Computed values

Formula	Space group	Theory	Result
RhIrIn2	Fm-3m	r2SCAN	unit-cell volume 265.8 Å³; number of formula units Z 4; volume per atom 16.61 Å³
CdIn2Se4	I-42m	r²SCAN+SOC	volume of the conventional unit cell 408.1 Å³; number of atoms in the cell 14
CuHSe	Ama2	PBEsol	cell volume V 175.0 Å³; number of formula units Z 4
ordered GeSe0.25S0.75	P-1	r²SCAN+rVV10	unit-cell volume (16 atoms) 348.2 Å³
Pt3Li3Sn2	Pmm2	PBE	unit cell volume 130.1 Å³; number of atoms in the cell 8
BaLaRu2Ge2	P4mm	r²SCAN+SOC	unit cell volume 149.1 Å³; number of formula units Z 1
δ-TiN	-	PBEsol	unit cell volume (Z = 4) 74.42 Å³
GeSb2Se4	Cm	rev-vdW-DF2	conventional cell volume (14 atoms) 364.0 Å³
TlCaFeCl5	C2/c	r²SCAN+U+rVV10	unit cell volume 917.1 Å³; number of formula units Z 4
Zr4C3O	Pm-3m	MS2	unit cell volume 101.3 Å³; number of atoms in the cell 8
Ce4Mn4Si3Ge	I4mm	PET-OMat-S (machine-learned potential)	cell volume 451.5 Å³; number of formula units Z 2
In3AlGa2As6	P31m	PBE+D4	unit cell volume 309.0 Å³; number of atoms in the cell 12; volume per atom 25.75 Å³
Zr2ZnO	P63/mmc	r2SCAN	unit cell volume 128.3 Å³; number of formula units Z 2
BaBi2O4	C2/m	MACE-MPA-0+D3(BJ) (machine-learned potential)	volume of the conventional unit cell (28 atoms) 549.8 Å³; volume per atom 19.64 Å³
ZrIn3	I4/mmm	r2SCAN	cell volume V 179.0 Å³; number of atoms in the cell 8
ScMgGe	P63/mmc	SevenNet-l3i5 (machine-learned potential)	unit cell volume 117.5 Å³; number of atoms in the cell 6